DFT results

r²SCAN predicts that tetragonal Pd₅InAl₂ in No. 139 has an energy above the hull (EAH) of 2 meV atom⁻¹, a cohesive energy of the solid of 4.52 eV per atom, a DOS(E_F) of 0.36 per eV per atom, a γ_bare of 6.72 mJ/(mol K²) and a ρ_calc of 9.65 g cm⁻³.
r²SCAN predicts that orthorhombic Pd₁₃Bi₃ in No. 38 has an energy above the hull (EAH) of 25 meV atom⁻¹, a cohesive energy of the solid of 3.94 eV per atom, a DOS(E_F) of 0.41 per eV per atom, a γ_bare of 15.7 mJ/(mol K²), a ρ_calc of 12.47 g cm⁻³ and a formation energy with SOC of -0.139 eV per atom.
r²SCAN predicts that tetragonal Ca₂RuIr₃Si₄ in No. 115 has an energy above the hull (EAH) of 56 meV atom⁻¹, a cohesive energy of the solid of 5.97 eV per atom, a DOS(E_F) of 0.41 per eV per atom, a γ_bare of 9.6 mJ/(mol K²), a ρ_calc of 8.62 g cm⁻³ and a formation energy with SOC of -0.908 eV per atom.
r²SCAN gives trigonal Ti₂WO₆ in No. 162 an energy above the hull (EAH) of 102 meV atom⁻¹, a cohesive energy of the solid of 6.64 eV per atom, a DOS(E_F) of 0.27 per eV per atom, a γ_bare of 5.76 mJ/(mol K²), a ρ_calc of 6.62 g cm⁻³ and a formation energy with SOC of -2.812 eV per atom.
r²SCAN predicts that NaRu2(P2O7)2 in P-1 has an energy above the hull (EAH) of 0.0 meV atom⁻¹, a cohesive energy of the solid of 5.20 eV per atom, a DOS(E_F) of 0.15 per eV per atom, a γ_bare of 7.6 mJ/(mol K²) and a ρ_calc of 3.72 g cm⁻³.
r²SCAN predicts that orthorhombic ZrRhPdAu in No. 47 has an energy above the hull (EAH) of 0.0 meV atom⁻¹, a cohesive energy of the solid of 5.42 eV per atom, a DOS(E_F) of 0.14 per eV per atom, a γ_bare of 1.32 mJ/(mol K²), a ρ_calc of 12.69 g cm⁻³ and a formation energy with SOC of -0.770 eV per atom.
r²SCAN gives rhombohedral Ca₂Al₇ in No. 166 an energy above the hull (EAH) of 23 meV atom⁻¹, a cohesive energy of the solid of 3.48 eV per atom, a DOS(E_F) of 0.40 per eV per atom, a γ_bare of 8.55 mJ/(mol K²) and a ρ_calc of 2.46 g cm⁻³.
r²SCAN+rVV10 predicts that KBr2Cl6 in C2/c has an energy above the hull (EAH) of 81 meV atom⁻¹, a cohesive energy of the solid of 1.88 eV per atom, a DOS(E_F) of 0.45 per eV per atom, a γ_bare of 9.63 mJ/(mol K²) and a ρ_calc of 2.65 g cm⁻³.
r²SCAN gives tetragonal FeB (iron monoboride) in No. 141 an energy above the hull (EAH) of 8 meV atom⁻¹, a cohesive energy of the solid of 5.69 eV per atom, a DOS(E_F) of 0.42 per eV per atom, a γ_bare of 1.98 mJ/(mol K²) and a ρ_calc of 6.78 g cm⁻³. Experimentally, FeB (Pnma) has a Sommerfeld coefficient of 10.33 mJ/(mol K²). Experimentally, FeB (orthorhombic, Pnma) has a density of 6.73 g/cm³ (theoretical density).
r²SCAN gives Ti3V2Ge3 in P63/mcm an energy above the hull (EAH) of 0.0 meV atom⁻¹, a cohesive energy of the solid of 5.06 eV per atom, a DOS(E_F) of 0.43 per eV per atom, a γ_bare of 8.00 mJ/(mol K²) and a ρ_calc of 6.35 g cm⁻³.
r²SCAN gives rhombohedral NiCoPd₂Te₆ in No. 146 an energy above the hull (EAH) of 82 meV atom⁻¹, a cohesive energy of the solid of 3.31 eV per atom, a DOS(E_F) of 0.55 per eV per atom, a γ_bare of 13.0 mJ/(mol K²), a ρ_calc of 7.81 g cm⁻³ and a formation energy with SOC of -0.191 eV per atom.
r²SCAN gives tetragonal La₂MgGeN in No. 123 an energy above the hull (EAH) of 99 meV atom⁻¹, a cohesive energy of the solid of 4.59 eV per atom, a DOS(E_F) of 0.49 per eV per atom, a γ_bare of 5.80 mJ/(mol K²) and a ρ_calc of 5.77 g cm⁻³.
r²SCAN gives tetragonal Rh₄IrPt₄ in No. 139 an energy above the hull (EAH) of 42 meV atom⁻¹, a cohesive energy of the solid of 5.73 eV per atom, a DOS(E_F) of 1.58 per eV per atom, a γ_bare of 33.48 mJ/(mol K²), a ρ_calc of 17.67 g cm⁻³ and a formation energy with SOC of 0.002 eV per atom.
r²SCAN gives tetragonal Ti₄Rh₅Ga in No. 123 an energy above the hull (EAH) of 73 meV atom⁻¹, a cohesive energy of the solid of 5.67 eV per atom, a DOS(E_F) of 0.98 per eV per atom, a γ_bare of 23.1 mJ/(mol K²) and a ρ_calc of 8.86 g cm⁻³.
r²SCAN predicts that tetragonal Hf₄Pd₁₅In in No. 123 has an energy above the hull (EAH) of 0.0 meV atom⁻¹, a cohesive energy of the solid of 5.29 eV per atom, a DOS(E_F) of 0.09 per eV per atom, a γ_bare of 4.4 mJ/(mol K²), a ρ_calc of 12.73 g cm⁻³ and a formation energy with SOC of -0.825 eV per atom.
r²SCAN gives Mg3Ag2Zn2Ga4 in P-3m1 an energy above the hull (EAH) of 73 meV atom⁻¹, a cohesive energy of the solid of 2.36 eV per atom, a DOS(E_F) of 0.30 per eV per atom, a γ_bare of 7.7 mJ/(mol K²) and a ρ_calc of 5.75 g cm⁻³.
r²SCAN+rVV10 gives trigonal Y₂CuSiI₂ in No. 156 an energy above the hull (EAH) of 0.0 meV atom⁻¹, a cohesive energy of the solid of 4.61 eV per atom, a DOS(E_F) of 0.47 per eV per atom, a γ_bare of 6.66 mJ/(mol K²), a ρ_calc of 5.33 g cm⁻³ and a formation energy with SOC of -1.181 eV per atom.
r²SCAN gives orthorhombic Ti₃V₂Ga₆ in No. 59 an energy above the hull (EAH) of 3 meV atom⁻¹, a cohesive energy of the solid of 4.11 eV per atom, a DOS(E_F) of 0.61 per eV per atom, a γ_bare of 15.8 mJ/(mol K²) and a ρ_calc of 6.48 g cm⁻³.
r²SCAN predicts that Ca2Rh5GaB2 in P4/mbm has an energy above the hull (EAH) of 3 meV atom⁻¹, a cohesive energy of the solid of 5.34 eV per atom, a DOS(E_F) of 0.28 per eV per atom, a γ_bare of 6.5 mJ/(mol K²) and a ρ_calc of 8.25 g cm⁻³.
r²SCAN predicts that orthorhombic SrNiIn₂ in No. 63 has an energy above the hull (EAH) of 86 meV atom⁻¹, a cohesive energy of the solid of 3.19 eV per atom, a DOS(E_F) of 0.56 per eV per atom, a γ_bare of 5.28 mJ/(mol K²) and a ρ_calc of 6.29 g cm⁻³.
r²SCAN predicts that orthorhombic LaPt₃Al₅ in No. 62 has an energy above the hull (EAH) of 0.0 meV atom⁻¹, a cohesive energy of the solid of 5.44 eV per atom, a DOS(E_F) of 0.36 per eV per atom, a γ_bare of 7.56 mJ/(mol K²), a ρ_calc of 9.00 g cm⁻³ and a formation energy with SOC of -1.110 eV per atom.
r²SCAN gives Sr3Ag2In3 in Cmcm an energy above the hull (EAH) of 37 meV atom⁻¹, a cohesive energy of the solid of 2.74 eV per atom, a DOS(E_F) of 0.66 per eV per atom, a γ_bare of 12.40 mJ/(mol K²) and a ρ_calc of 5.78 g cm⁻³.
r²SCAN gives hexagonal Mo₄SnGeC₂ in No. 187 an energy above the hull (EAH) of 117 meV atom⁻¹, a cohesive energy of the solid of 5.63 eV per atom, a DOS(E_F) of 0.56 per eV per atom, a γ_bare of 10.64 mJ/(mol K²), a ρ_calc of 8.87 g cm⁻³ and a formation energy with SOC of -0.018 eV per atom.
r²SCAN gives monoclinic Pd₄Pt₂In in No. 12 an energy above the hull (EAH) of 0.0 meV atom⁻¹, a cohesive energy of the solid of 4.61 eV per atom, a DOS(E_F) of 0.81 per eV per atom, a γ_bare of 13.37 mJ/(mol K²), a ρ_calc of 14.19 g cm⁻³ and a formation energy with SOC of -0.302 eV per atom.